1. NdTe3 [Cmcm]: r²SCAN+D3(BJ) cell volume V (16 atoms) 496.2 Å³, volume per atom 31.01 Å³
2. CuMg2GaSe4 [I-4]: r2SCAN unit cell volume 383.0 Å³, number of atoms in the cell 16